{"formula": "InGa2BSb4", "sg": "R3m", "xc": "DFT-PBEsol", "cell volume V (hexagonal axes, Z = 3) [Å³]": 654.3}
{"formula": "cubic Rb2AgAlBr6", "sg": "Fm-3m", "xc": "SevenNet-l3i5 (machine-learned potential)", "cell volume V (Z = 4) [Å³]": 1269}
{"formula": "Er3Ag4Sn4", "sg": "Immm", "xc": "DFT-r2SCAN", "cell volume V (Z = 2) [Å³]": 500.7}
{"formula": "monoclinic In4SbAs3", "sg": "Cm", "xc": "DFT-r2SCAN", "cell volume V [Å³]": 964.0, "number of formula units Z": 4}